Calculated properties

Ca1 F5 Sb1 (C2/c, No. 15)
functional: r2SCAN shifted to the HSE06 gap
photon energy at which the direct absorption coefficient reaches 1 μm⁻¹: 4.04 eV
computed absorption onset energy minus bandgap: 0.00 eV
photon energy at which the direct absorption coefficient reaches 10 μm⁻¹: 4.19 eV
α_dir(589 nm): 0.00 per μm
ideal PCE at 0.5 μm absorber thickness (direct transitions only): 0.0 %

C1 O3 Rb1 Tl1 (C2/m, No. 12)
functional: r2SCAN shifted to the HSE06 gap
photon energy at which the direct absorption coefficient reaches 1 μm⁻¹: 3.86 eV
computed absorption onset energy minus bandgap: 0.04 eV
photon energy at which the direct absorption coefficient reaches 10 μm⁻¹: 4.83 eV
α_dir(589 nm): 0.00 per μm
ideal PCE at 0.5 μm absorber thickness (direct transitions only): 0.1 %

LiCm2HO3 (Immm)
functional: r2SCAN shifted to the HSE06 gap
photon energy at which the direct absorption coefficient reaches 1 μm⁻¹: 4.09 eV
computed absorption onset energy minus bandgap: 0.92 eV
photon energy at which the direct absorption coefficient reaches 10 μm⁻¹: 4.65 eV
α_dir(589 nm): 0.00 per μm
ideal PCE at 0.5 μm absorber thickness (direct transitions only): 0.0 %

C₁₆H₂₀FNO₂ (P1, No. 1)
functional: r2SCAN+rVV10 shifted to the HSE06 gap
photon energy at which the direct absorption coefficient reaches 1 μm⁻¹: 5.41 eV
computed absorption onset energy minus bandgap: 0.05 eV
photon energy at which the direct absorption coefficient reaches 10 μm⁻¹: 5.95 eV
α_dir(589 nm): 0.00 per μm
ideal PCE at 0.5 μm absorber thickness (direct transitions only): 0.0 %

Ba4Tb2Cd3S10 (Cmc21)
functional: r2SCAN+rVV10 shifted to the HSE06 gap
remark: 4f levels left out
photon energy at which the direct absorption coefficient reaches 1 μm⁻¹: 3.01 eV
computed absorption onset energy minus bandgap: 0.31 eV
photon energy at which the direct absorption coefficient reaches 10 μm⁻¹: 3.76 eV
α_dir(589 nm): 0.00 per μm
ideal PCE at 0.5 μm absorber thickness (direct transitions only): 4.2 %

Zn3Mn3(AsO4)4 (P21/c)
functional: r2SCAN+U shifted to the HSE06 gap
photon energy at which the direct absorption coefficient reaches 1 μm⁻¹: 4.08 eV
computed absorption onset energy minus bandgap: 0.89 eV
photon energy at which the direct absorption coefficient reaches 10 μm⁻¹: 5.40 eV
α_dir(589 nm): 0.00 per μm
ideal PCE at 0.5 μm absorber thickness (direct transitions only): 0.5 %

CsLiZrCl6 (P-31c)
functional: r2SCAN+rVV10 shifted to the HSE06 gap
photon energy at which the direct absorption coefficient reaches 1 μm⁻¹: 5.15 eV
computed absorption onset energy minus bandgap: 0.03 eV
photon energy at which the direct absorption coefficient reaches 10 μm⁻¹: 5.24 eV
α_dir(589 nm): 0.00 per μm
ideal PCE at 0.5 μm absorber thickness (direct transitions only): 0.0 %